DFT results

| compound | symmetry | method | remark | enthalpy of mixing ΔH_mix from the I-42m end members MgCdZn2Te4 and MgCdZn2Se4 [meV per atom] |
|---|---|---|---|---|
| Zn2CdMgTe2Se2 | C2 | HSE06 | doubtful: it includes the strain energy of another functional's geometry | 11.27 |